Calculated properties

crystal  space group  case  functional  remark  result
CoTeSe  P3m1, trigonal  -  r2SCAN+rVV10  -  states at the Fermi level per eV per atom of its element (Co 3d) 0.58; states at the Fermi level per eV per atom of its element (Te 5s) 0.013; states at the Fermi level per eV per atom of its element (Te 5p) 0.37; states at the Fermi level per eV per atom of its element (Se 4p) 0.42
Fe3Pd4Cu  P4/mmm  -  r²SCAN  -  formation energy -0.12 eV/atom
IrRuKO₆  P312, trigonal  -  r²SCAN  -  volume 15.2 Å³/atom
Ta2Sb5S12  C2/m  -  r2SCAN+rVV10  -  nearest neighbours (Ta–S) 2.42 Å; nearest neighbours (Sb–S) 2.50 Å
CuMg₄Y  Cmmm, orthorhombic  -  r²SCAN  -  elastic constant (C11) 78.9 GPa; elastic constant (C12) 25.1 GPa; elastic constant (C13) 43.5 GPa; elastic constant (C22) 75.9 GPa; elastic constant (C23) 48.0 GPa; elastic constant (C33) 57.5 GPa
diamond cubic elemental silicon  -  As at a substitutional site complexed with a native Si interstitial  HSE  As_Si–Si_i(0) has rearranged away from the named sites  binding energy (positive if they attract) (As_Si(+1) + Si_i(-1) → As_Si–Si_i(0)) 0.97 eV
TiCrLaBaO₆  F4̄3m, cubic  -  r2SCAN+U  -  energy above hull 37 meV/atom; density 6.41 g/cm³
Y5AgSi2  I4/mcm  -  r²SCAN  -  shear modulus 31.7 GPa; Young's modulus 81.9 GPa; Poisson ratio 0.29; density 4.99 g/cm³; hydrostatic bulk modulus 65.9 GPa; universal anisotropy index 0.34
IrCoBiO₆  P4₂nm, tetragonal  -  HSE  -  sizes of the largest moments within atomic spheres (Co) 2.58 μB; sizes of the largest moments within atomic spheres (Ir) 0.85 μB; sizes of the largest moments within atomic spheres (O) 0.12 μB
In₀.₁₂₅Ga₀.₈₇₅As₀.₆₂₅P₀.₃₇₅/AlAs₁₋ₓPₓ (x = 0.25) (substrate: GaAs(001))  -  -  HSE06 + spin-orbit coupling  -  electron barrier from the first layer into the second -0.088 eV; hole barrier from the first layer into the second 0.543 eV; theoretical first layer's gap 1.486 eV; theoretical second layer's gap 1.941 eV
AlLaN₂  P2₁/c, monoclinic  -  HSE  -  theoretical least direct gap 3.73 eV; theoretical band gap with spin-orbit coupling 3.58 eV
Hf₂Ni/Ga₂AsSb (001)  -  -  r2SCAN with HSE06 band edges  this method failed its lab check  electron barrier 0.09 eV; hole barrier 0.32 eV
CaBa₂Se₃  P3̄m1, trigonal  -  HSE  -  theoretical band gap 2.70 eV
FeMo₁₂Si₃  Pmmm, orthorhombic  -  r²SCAN  -  net magnetic moment 0.00 μB/atom
Li2LaAtO6  R-3  -  r²SCAN  -  electron mass (in the ab plane) 1.7 m_e; electron mass (along c) 0.92 m_e
NiNdGe₃  Cmmm, orthorhombic  -  r2SCAN+rVV10  -  bulk modulus 107 GPa
dolomite-type MgSnB₂O₆  -  -  r²SCAN  without LO-TO splitting  highest zone-center phonon frequency 1247 cm-1
GeVB₂O₆  R3̄, rhombohedral  -  r2SCAN+U  -  bulk modulus 180 GPa
Hf4Ta2C5  R-3m  -  r2SCAN+D4  -  shear modulus 190 GPa; Young's modulus 457 GPa
Zn₂SiTe₄  I4̄2m, tetragonal  -  HSE06 + spin-orbit coupling  -  undoped Seebeck coefficient (a, 900 K) -14 μV/K; undoped Seebeck coefficient (c, 900 K) 44 μV/K
2H-gallium(III) antimonide  -  Ga antisite on the Sb site, in the growth that favours it most  r2SCAN+rVV10 with HSE06 band edges  further charges may be stable  formation energy with Fermi level in mid gap 0.45 eV
MnFePt4Ga2  P4/mmm  -  LDA  -  orbital moment of the most magnetic element 0.063 μB; Poisson's ratio (Hill average) 0.355; longitudinal speed of sound in a polycrystal 4.581 km/s; transverse speed of sound in a polycrystal 2.174 km/s; elastic Debye temperature 304.1 K
Al₂TiGe  I4/mmm, tetragonal  (001) slab  r²SCAN  -  surface energy 1.38 J/m2
InCuSrSe₃  P2₁/m, monoclinic  (010) slab, 10.1 Å film  PET-MAD-S 1.6+D3(BJ) (machine-learned potential)  -  surface energy 0.70 J/m2